Computed values

C15H16INO3 (P21, No. 4) | r2SCAN+rVV10 | energy above the ground-state hull 228 meV per atom | E_coh 4.84 eV per atom | volumetric mass density 1.79 g/cc | formation energy with SOC -0.175 eV per atom